First-principles data

We ran r2SCAN on hexagonal Ga₃MnY₃Ge₂ in P6̄2m and found that its highest spin moment in any atom-centred sphere is 3.41 μB.